Simulation summary

With DFT-PBE, we obtain for rhombohedral AgCrSe₂ [R3m] a unit cell volume (hexagonal axes) of 257.1 Å³, a number of atoms in the cell of 12 and a volume per atom of 21.43 Å³.